- AsSe2 (space group C2/m), (310) surface, ending in Se over Se and As, from the bulk band edges: r2SCAN+rVV10 surface ionization potential (IP) 5.28 eV
- Li3 Te4 V1 (space group P-43m): LDA m<sub>h</sub>* (harmonic average over directions) 0.977 m₀, C11 21.74 GPa, C12 2.74 GPa, C44 -1.14 GPa
- O1 V1 Zr3 (space group Cmcm), ferromagnetically ordered: r2SCAN net magnetization 0.45 Bohr magnetons per atom
- amorphous As<sub>40</sub>Se<sub>40</sub>Te<sub>20</sub>: r2SCAN+rVV10 (remark: a learned potential made the glass) site-averaged As Born charge 1.49 e, site-averaged Se Born charge -1.25 e, site-averaged Te Born charge -0.47 e
- Ba4 O26 Ti11 (space group P1): r2SCAN (remark: signs depend on the cell's orientation) piezoelectric stress constant (e<sub>31</sub>) -0.12 C/m2, piezoelectric stress constant (e<sub>32</sub>) -0.59 C/m2, piezoelectric stress constant (e<sub>33</sub>) -0.87 C/m2, piezoelectric stress constant (e<sub>34</sub>) -0.23 C/m2, piezoelectric stress constant (e<sub>35</sub>) 0.01 C/m2, piezoelectric stress constant (e<sub>36</sub>) 0.06 C/m2
- In2 Pt9 Zn1 (space group P4/mmm), Ag<sub>In</sub> defect, site fraction 1/4: HSE06 ΔE<sub>sub</sub> 2.31 eV
- La2MgSi2 (space group P4/mbm): HSE06 calculated energy band gap 0.00 eV
- Mn6 Sc1 Sn6 (space group P6/mmm): r2SCAN mean Bader basin volume V<sub>Bader</sub> of Sc 12.9 Å^3, mean Bader basin volume V<sub>Bader</sub> of Mn 14.0 Å^3, mean Bader basin volume V<sub>Bader</sub> of Sn 24.4 Å^3
- Li<sub>3</sub>N(10-10) [P6/mmm]/KPrO<sub>2</sub>(0001) [R-3m] heterointerface, lattice match 2: r2SCAN+rVV10 with HSE06 band edges (remark: 4f levels left out) VBM of Li<sub>3</sub>N relative to KPrO<sub>2</sub> 0.156 eV, CBM of Li<sub>3</sub>N relative to KPrO<sub>2</sub> -2.86 eV
- Au1 Ga2 Y1 Zn1 (space group I-4m2): r2SCAN rigidity modulus 39.0 GPa, tensile modulus 103 GPa, Poisson's ratio (μ) 0.33, D<sub>calc</sub> 8.73 g/cc, B 97.5 GPa, universal anisotropy index A^U 0.23
- Fm-3m PbS(100) on R-3c TeO3(10-11): r2SCAN+rVV10 ideal work of separation 1.30 J m⁻², shortest interatomic distance across the interface 1.61 Å, interfacial dipole -1.31 eV
- Au2 Ca8 Ni1 (space group C2/m): r2SCAN EFG V<sub>zz</sub> (Ni) -1.99 ×10²¹ V/m², Ni quadrupolar asymmetry parameter η<sub>Q</sub> 0.14, magnitude of the Ni quadrupole coupling constant 7.79 MHz, highest Ni NQR frequency 3.91 MHz
- In5 Pd3 Sc2 (space group Cmc2<sub>1</sub>): r2SCAN ρλ along the worst axis 45.6 ×10⁻¹⁶ Ω m²
- Mg2Pt3O8 (space group R-3m): r2SCAN ΔH<sub>f</sub> -1.34 eV atom⁻¹
- Al1 Ga3 N4 (space group Pm), Ga<sub>Al</sub> defect, under the most favorable growth conditions for the defect: r2SCAN with HSE06 band edges defect formation energy at the valence band maximum (q = 0) 0.06 eV
- Ti2SiGeO8 (space group I-4m2), on the lattice of Sn2SiGeO8: HLE17 calculated energy band gap 2.10 eV
- LaPtSi2 (space group Cmcm): r2SCAN D<sub>calc</sub> 8.24 g/cc, decomposition energy (negative if stable) -23 meV atom⁻¹, cohesion energy 5.83 eV atom⁻¹, N(E<sub>F</sub>) 0.33 per eV per atom
- Cs2ZnSn3Se8 (space group P212121): vdW-DF-cx ΔH<sub>f</sub> -0.66 eV atom⁻¹
- F7 P1 Si1 (210) (space group P2<sub>1</sub>3): r2SCAN γ<sub>surf</sub> 0.04 J m⁻²
- orthorhombic Ag<sub>3</sub>Sn: linear response in r2SCAN e-ph coupling parameter λ from the r²SCAN meta-GGA 0.35
- Sr3Cr2O8 (space group C2): r2SCAN+U bulk modulus B 89 GPa
- Ni<sub>2</sub>SiO<sub>4</sub> spinel, V<sub>Ni</sub><sup>0</sup> defect, μ_Ni at the Ni-rich limit: r2SCAN+U energy of formation 4.72 eV
- MgCd2STe2 (space group Imm2), (010) surface, 13.2 Å film: HISS E<sub>vac</sub> − E<sub>CBM</sub> 3.70 eV
- C15 LaRu2 (space group Fd-3m): r2SCAN+rVV10 lattice parameter along the a axis 7.648 Å; vs lab value: a = 7.702 Å (cubic Laves phase, MgCu2 type)
- Cl8 H2 Na1 Ru1 (space group C2/m): r2SCAN+rVV10 ratio of bulk to shear moduli (K/G) 1.74, longitudinal speed of sound 2.91 km/s, sound velocity v<sub>T</sub> (shear mode) 1.66 km/s, mean sound velocity v<sub>m</sub> 1.84 km/s, characteristic Debye temperature Θ 195 K, minimum lattice thermal conductivity κ<sub>min</sub> 0.44 W/(m K)
- Se1 Zn1, (Al<sub>Zn</sub>–H<sub>i</sub>) defect complex: HSE06 ε(0/+2) − E<sub>v</sub> 0.94 eV, E<sub>c</sub> − ε(0/+2) 1.47 eV
- Ca1 O6 Ta2 (space group P4/mmm), in the unit cell of SrTa<sub>2</sub>O<sub>6</sub>: GAM wavenumber of the lowest-lying optical phonon at the Brillouin zone centre (negative if imaginary) -161.6 cm-1, mean high-frequency relative permittivity 5.216, long-wavelength index of refraction (isotropic average) 2.284, birefringence n<sub>∥</sub> − n<sub>⊥</sub> relative to the optic axis -0.004
- P3 Pd6 Y2 (space group P-62m): r2SCAN volume-specific absorption cross-section σ<sub>abs</sub>/V of a small sphere in H₂O (400–700 nm) 19 μm²/μm³, volume-specific absorption cross-section σ<sub>abs</sub>/V of a small sphere in H₂O (700–1350 nm) 5.5 μm²/μm³
- Mn1 O4 Zn3 (space group Pmn2<sub>1</sub>): r2SCAN+U site-resolved magnetic moment (Mn) 4.06 μ_B
- In2SnBr2Cl2 (space group C2/m): r2SCAN+rVV10 EFG V<sub>zz</sub> (In) 4.39 ×10²¹ V/m², In quadrupolar asymmetry parameter η<sub>Q</sub> 0.55, magnitude of the In quadrupole coupling constant 82.0 MHz, highest In NQR frequency 13.3 MHz, EFG V<sub>zz</sub> (Sn) 3.35 ×10²¹ V/m², Sn quadrupolar asymmetry parameter η<sub>Q</sub> 0.73
- orthorhombic MgGeN<sub>2</sub> (010) (space group Pna2<sub>1</sub>), N-terminated, with MgGe beneath: r2SCAN γ<sub>surf</sub> 1.87 J m⁻²
- Ni4 Pt1 (space group Imma): r2SCAN plasma frequency ω<sub>p</sub> 4.93 eV, root-mean-square Fermi velocity 3.09 ×10⁵ m/s, electrical resistivity times electron MFP 9.04 ×10⁻¹⁶ Ω m², ω<sub>p</sub>,min 4.54 eV, plasma frequency along the direction where it is highest 5.57 eV, best-axis ρλ 7.13 ×10⁻¹⁶ Ω m²